Computed values

RaPb2P2 (R-3m); r²SCAN+rVV10; hole mass (in the ab plane) 0.33 m_e; hole mass (along c) 0.29 m_e
C$_4$H$_{10}$ClNO$_3$ (P2$_1$); r²SCAN+rVV10; hole mass (along b) 22 m_e
K3CuPd2F9 (C2/m); r²SCAN; hole mass (at 2° from [10−1]) 0.74 m_e; hole mass (along b) 2.0 m_e; hole mass (at 18° from [101]) 2.3 m_e
Cs$_3$ScPu$_2$Se$_6$ (C2/m); r²SCAN+rVV10; hole mass (along b) 0.35 m_e; hole mass (at 4° from a) 0.91 m_e; hole mass (at 4° from the normal to the ab plane) 10 m_e
KSn2VCl8 (P-1); r²SCAN+U+rVV10; hole mass (at 21° from [11−1]) 2.0 m_e; hole mass (at 9° from [111]) 3.2 m_e; hole mass (at 25° from the normal to the bc plane) 7.3 m_e
LiAgRuCl$_6$ (P$\bar{3}$1c); r²SCAN; hole mass (in the ab plane) 3.2 m_e; hole mass (along c) 3.7 m_e
C20H22CdN8O6 (P-1); r²SCAN+rVV10; hole mass (at 14° from [110]) 4.2 m_e; hole mass (at 24° from [1−1−1]) 9.8 m_e; hole mass (at 13° from [1−11]) 30 m_e
NaOH (Pbcm); r²SCAN; hole mass (along b) 0.94 m_e; hole mass (along a) 2.1 m_e; hole mass (along c) 16 m_e
C$_6$H$_8$AgBF$_4$N$_4$ (P$\bar{1}$); r²SCAN+rVV10; hole mass (at 4° from [110]) 0.97 m_e; hole mass (at 28° from [1−10]) 8.3 m_e
CsNaMg$_2$As$_2$ (P4mm); r²SCAN+rVV10; hole mass (in the ab plane) 0.54 m_e; hole mass (along c) 4.9 m_e
Ba$_8$Bi$_4$O$_{17}$ (I4mm); r²SCAN; hole mass (in the ab plane) 0.50 m_e
Cs$_2$TiSe$_2$S (P$\bar{1}$); r²SCAN+rVV10; hole mass (at 20° from b) 4.0 m_e; hole mass (at 21° from the normal to the ab plane) 8.6 m_e; hole mass (at 24° from the normal to the bc plane) 24 m_e
Y2Ge2O7 (P-1); r²SCAN; hole mass (at 4° from b) 5.6 m_e
Rb$_2$CuCl$_4$ (rubidium tetrachlorocuprate(II)) (Cmce); r²SCAN+rVV10; hole mass (along c) 0.66 m_e; hole mass (along b) 0.66 m_e
CrPaO$_4$ (Pbcn); r²SCAN+U; hole mass (along a) 5.5 m_e; hole mass (along c) 10 m_e; hole mass (along b) 16 m_e
BeInF$_3$ (Pnma); r²SCAN; hole mass (along c) 0.61 m_e; hole mass (along a) 2.4 m_e; hole mass (along b) 2.6 m_e
IrSe$_2$ (iridium(IV) selenide) (P$\bar{1}$); r²SCAN+rVV10; hole mass (at 31° from the normal to the bc plane) 0.22 m_e; hole mass (at 17° from the normal to the ac plane) 1.3 m_e; hole mass (at 8° from [10−1]) 1.8 m_e
K$_2$Rh$_2$GeO$_6$ (C2/m); r²SCAN; hole mass (along a) 10 m_e; hole mass (along b) 15 m_e
NaCoNp$_2$O$_8$ (Cmmm); r²SCAN; hole mass (along a) 12 m_e; hole mass (along c) 16 m_e
Na$_3$NiPd$_3$O$_8$ (C2/m); r²SCAN+U; hole mass (along b) 1.4 m_e; hole mass (along c) 4.1 m_e
CdBr (C2/m); r²SCAN+rVV10; hole mass (at 9° from a) 1.1 m_e; hole mass (along b) 2.3 m_e; hole mass (at 9° from the normal to the ab plane) 3.8 m_e
RbPbAuS2 (Cmme); r²SCAN+rVV10; hole mass (along b) 0.75 m_e; hole mass (along a) 1.5 m_e; hole mass (along c) 2.0 m_e
C$_{12}$H$_{10}$Cl$_3$NO$_3$S (P2$_1$/m); r²SCAN+rVV10; hole mass (along a) 2.4 m_e; hole mass (along b) 3.2 m_e
CsLiNpBr5 (P-1); r²SCAN+rVV10; hole mass (at 14° from the normal to the bc plane) 13 m_e; hole mass (at 9° from b) 50 m_e